Computed values

Task: estimate the r2SCAN meta-GGA result for Zr$_2$N$_2$Se (P$\bar{3}$m1).
Answer: electron band mass 0.43 m₀

Task: estimate the r2SCAN meta-GGA result for InAsO$_3$ (Pnma).
Answer: electron band mass 0.88 m₀

Q: What does r²SCAN+U give for VGaRbF$_6$ (P312)?
A: The electron band mass is 0.62 m₀.

Task: estimate the rev-vdW-DF2 result for NbF$_5$ (P4/n) (at 4.5 GPa).
Answer: electron band mass 2.52 m₀